DFT results

At the r2SCAN+rVV10 level, a Pm3̄n Mo₃Ga(110)/Pm3̄m BaSnO₃(110) stack shows a shortest interatomic distance across the interface of 1.88 Å and an interface dipole Δ of -0.67 eV.

According to r2SCAN+rVV10, a Fd3̄m MgAl₂O₄(100)/Fm3̄m GeTe(100) stack has a shortest interatomic distance across the interface of 1.91 Å.